{"compound": "BaPdSi₃", "space_group": "I4mm, #107", "method": "r²SCAN", "bulk resistivity at room temperature [μΩ cm]": 26.1}